[PBEsol+DMFT] Ti2GeN (R-3m), (11-20)-oriented surface, 4.5 Å thick film: Sommerfeld coefficient γ = 11.452 mJ/(mol K²)
[r2SCAN] Zn2InAl2 (I4/mmm): energy above the ground-state hull = 77 meV per atom, cohesive energy (E_coh) = 2.43 eV per atom, total DOS at the Fermi energy = 0.23 per eV per atom, γ_band = 2.75 mJ/(mol K²), crystal density = 5.44 g/cm^3
[r2SCAN] Co3Si (I4/mcm): energy above the ground-state hull = 107 meV per atom, cohesive energy (E_coh) = 4.85 eV per atom, total DOS at the Fermi energy = 0.75 per eV per atom, γ_band = 7.04 mJ/(mol K²), crystal density = 8.03 g/cm^3
[r2SCAN] β-ditantalum nitride (Ta2N): molar heat capacity at constant volume at 50 K = 14.4 J/(mol K), molar heat capacity at constant volume at 100 K = 34.5 J/(mol K), molar heat capacity at constant volume at 200 K = 51.9 J/(mol K), molar heat capacity at constant volume at 298 K = 60.9 J/(mol K), molar heat capacity at constant volume at 600 K = 70.5 J/(mol K), molar heat capacity at constant volume at 1000 K = 73.2 J/(mol K) [measured: Ta2N (P63/mmc): heat capacity 67.8 J/(mol K) (300 K, bulk material)]
[r2SCAN] Ca6In5Ga (Cmmm): energy above the ground-state hull = 21 meV per atom, cohesive energy (E_coh) = 2.83 eV per atom, total DOS at the Fermi energy = 0.42 per eV per atom, γ_band = 11.8 mJ/(mol K²), crystal density = 4.43 g/cm^3
[r²SCAN+rVV10] Ba3SbBO3 (P6_3/mmc): molar heat capacity at constant volume at 50 K = 65.6 J/(mol K), molar heat capacity at constant volume at 100 K = 112.0 J/(mol K), molar heat capacity at constant volume at 200 K = 144.0 J/(mol K), molar heat capacity at constant volume at 298 K = 160.0 J/(mol K), molar heat capacity at constant volume at 600 K = 183.2 J/(mol K), molar heat capacity at constant volume at 1000 K = 192.8 J/(mol K)
[r2SCAN] TbCl2F (C2/c): phonon entropy at 50 K = 12.8 J/(mol K), phonon entropy at 100 K = 42.8 J/(mol K), phonon entropy at 200 K = 93.6 J/(mol K), phonon entropy at 298 K = 128.8 J/(mol K), phonon entropy at 600 K = 195.6 J/(mol K), phonon entropy at 1000 K = 245.6 J/(mol K)
[r2SCAN] Pd7B3 (P63mc): energy above the ground-state hull = 26 meV per atom, cohesive energy (E_coh) = 4.97 eV per atom, total DOS at the Fermi energy = 0.35 per eV per atom, γ_band = 8.3 mJ/(mol K²), crystal density = 10.47 g/cm^3
[PBEsol+DMFT] Ca2CuAuO4 (P4/mmm): Sommerfeld coefficient γ = 3.640 mJ/(mol K²)
[PBEsol+DMFT] Ti3Sn (Pm-3m): Sommerfeld coefficient γ = 18.604 mJ/(mol K²)
[r²SCAN+rVV10] FrMnTe2 (C2/c): energy above the ground-state hull = 103 meV per atom, total DOS at the Fermi energy = 0.35 per eV per atom, γ_band = 3.32 mJ/(mol K²), crystal density = 5.70 g/cm^3, formation energy per atom including spin-orbit coupling = -0.778 eV per atom
[r²SCAN+rVV10] Rb2TlUTe4 (P2/m): energy above the ground-state hull = 42 meV per atom, cohesive energy (E_coh) = 3.45 eV per atom, total DOS at the Fermi energy = 0.46 per eV per atom, γ_band = 8.64 mJ/(mol K²), crystal density = 6.00 g/cm^3, formation energy per atom including spin-orbit coupling = -0.939 eV per atom
[a learned potential, harmonic, at constant volume, without any electrons' part, on a structure that the potential relaxed and DFT didn't] CrTi7S24 (Cm): harmonic vibrational heat capacity at T = 298 K using a machine-learning force field (MLFF) = 688 J/(mol K)
[PET-OMAD-S (machine-learned potential)] Pd2AuIn (P4/mmm): lowest Γ-point phonon frequency excluding acoustic modes (imaginary reported as negative) = 94.17 cm^-1, direction-averaged CLTE at 300 K = 17.02 10⁻⁶/K, Grüneisen parameter at 300 K = 3.188, heat capacity at 300 K under constant pressure = 101.52 J/(mol K), standard entropy at 298.15 K = 162.16 J/(mol K)
[r2SCAN] TiNbPd2 (Pmmm): energy above the ground-state hull = 80 meV per atom, cohesive energy (E_coh) = 5.24 eV per atom, total DOS at the Fermi energy = 0.72 per eV per atom, γ_band = 6.80 mJ/(mol K²), crystal density = 9.32 g/cm^3
[PBEsol] YGaO3 (R3c): mean electronic dielectric constant ε∞ = 4.521, direction-averaged CLTE at 300 K = 4.785 10⁻⁶/K, Grüneisen parameter at 300 K = 0.655, heat capacity at 300 K under constant pressure = 98.95 J/(mol K), standard entropy at 298.15 K = 98.90 J/(mol K), direction-averaged n(0) = 2.126
[r2SCAN] La4PtAu3 (Pmm2): energy above the ground-state hull = 4 meV per atom, cohesive energy (E_coh) = 4.95 eV per atom, total DOS at the Fermi energy = 0.82 per eV per atom, γ_band = 15.36 mJ/(mol K²), crystal density = 10.28 g/cm^3, formation energy per atom including spin-orbit coupling = -1.003 eV per atom
[r2SCAN] Ba2In3Ga4Al (P-4m2): energy above the ground-state hull = 37 meV per atom, cohesive energy (E_coh) = 3.08 eV per atom, total DOS at the Fermi energy = 0.25 per eV per atom, γ_band = 6.0 mJ/(mol K²), crystal density = 6.05 g/cm^3
[r2SCAN] La4InGa2 (R-3m): energy above the ground-state hull = 112 meV per atom, cohesive energy (E_coh) = 3.90 eV per atom, total DOS at the Fermi energy = 1.05 per eV per atom, γ_band = 17.29 mJ/(mol K²), crystal density = 6.31 g/cm^3
[PET-OMAD-S (machine-learned potential)] B20 PdGa: lowest Γ-point phonon frequency excluding acoustic modes (imaginary reported as negative) = 93.82 cm^-1, direction-averaged CLTE at 300 K = 14.31 10⁻⁶/K, Grüneisen parameter at 300 K = 2.236, heat capacity at 300 K under constant pressure = 49.18 J/(mol K), standard entropy at 298.15 K = 73.06 J/(mol K)
[r²SCAN+rVV10] amorphous arsenic-selenium (40 at.% As and 60 at.% Se) (remark: a learned potential made the glass): vibrational entropy at 300 K = 5.06 k_B per atom, zero-point energy per atom = 26.1 meV per atom
[r²SCAN+rVV10] K6IBr5 (C2/m): phonon entropy at 50 K = 113 J/(mol K), phonon entropy at 100 K = 264 J/(mol K), phonon entropy at 200 K = 454 J/(mol K), phonon entropy at 298 K = 570 J/(mol K), phonon entropy at 600 K = 778 J/(mol K), phonon entropy at 1000 K = 930 J/(mol K)
[r2SCAN] La2ScPd3Sn4 (P-4m2): energy above the ground-state hull = 49 meV per atom, cohesive energy (E_coh) = 4.57 eV per atom, total DOS at the Fermi energy = 0.40 per eV per atom, γ_band = 9.5 mJ/(mol K²), crystal density = 7.82 g/cm^3, formation energy per atom including spin-orbit coupling = -0.850 eV per atom
[PBEsol+DMFT] Mg3RhAg2 (P4/mmm): Sommerfeld coefficient γ = 4.182 mJ/(mol K²)